First-principles data

With PBEsol, we obtain for Al₄Mo (Cm) a cell volume V of 474.0 Å³ and a number of atoms in the cell of 30.
With r2SCAN, we obtain for OsV₂Si₂ (P4/mbm) a unit cell volume of 128.9 Å³, a number of atoms in the cell of 10 and a volume per atom of 12.89 Å³.
Calculations on NiCu₃Pt₃Co (C2) with r2SCAN yield a cell volume V (16 atoms) of 206.6 Å³.
With r2SCAN, we obtain for Pd₂Ir₅ (R3̄m) a unit cell volume (hexagonal axes) of 301.6 Å³, a number of formula units Z of 3 and a volume per atom of 14.36 Å³.
With PBEsol, we obtain for iron trigallide (P4₂/mnm) a conventional cell volume (16 atoms) of 246.3 Å³.
With r2SCAN, we obtain for Nb₂La₃N₆ (I4/mmm) a unit cell volume (22 atoms) of 334.8 Å³.
Calculations on Ta3Mn (P4/mmm) with PET-OMat-S (machine-learned potential) yield a volume of the unit cell of 65.61 Å³, a number of atoms in the cell of 4 and a volume per atom of 16.40 Å³.
With HSE06+D3, we obtain for Mo₃S₄Se₂ (Cm) a unit cell volume of 332.3 Å³ and a number of atoms in the cell of 18.
Calculations on TaNbC2 (P-6m2) with PBEsol yield a conventional cell volume (4 atoms) of 43.86 Å³.
Calculations on Bi₃Mg₆As (P3̄m1) with r2SCAN yield a volume of the conventional unit cell (Z = 2) of 523.6 Å³.
With PBEsol, we obtain for In₂BSb₃ (Imm2) a cell volume V of 336.6 Å³, a number of atoms in the cell of 12 and a volume per atom of 28.05 Å³.
Calculations on U3ZrC4 (P2/c) with r2SCAN yield a volume of the unit cell of 239.2 Å³ and a number of formula units Z of 2.